{"formula": "NiAs-type AlP", "sg": "P63/mmc", "xc": "r2SCAN", "ħω_p,a [eV]": 2.7, "plasma frequency ωp along c [eV]": 3.7}
{"formula": "ferroelectric orthorhombic HfO2", "case": "V_Hf–Zr_Hf", "xc": "r2SCAN", "remark": "Zr_Hf–v_Hf(-4) may not be converged; Zr_Hf–v_Hf can rearrange into a lower defect", "metastable (3−/4−) thermodynamic transition level above the valence band edge [eV]": 1.04}
{"formula": "Li4Ca(BO3)2", "sg": "Pnnm", "xc": "G0W0 from r²SCAN, before the exciton", "calculated G₀W₀ quasiparticle gap (excitonic effects neglected) [eV]": 8.21}
{"formula": "KZrTe2", "sg": "R3m", "case": "(11-20) surface, 8.1 Å film", "xc": "HISS+SOC", "remark": "doubtful", "calculated minimum direct energy gap [eV]": 0.477}